Calculated properties

We ran revPBE on PtIrNi<sub>2</sub>Si<sub>4</sub> (Pm) and found that its unit cell volume (Z = 1) is 111.2 Å³ and its volume per atom is 13.90 Å³.

We ran HISS on Ti<sub>3</sub>InO (Pm-3m) (remark: doubtful) and found that its volume of the conventional unit cell is 77.64 Å³ and its number of formula units Z is 1.